First-principles data

| formula | symmetry | method | shortest distance from N to its first shell of neighbours [Å] | longest distance from N to its first shell of neighbours [Å] |
|---|---|---|---|---|
| GaAl3N3As | Cm | DFT (r2SCAN) | 1.891 | 2.132 |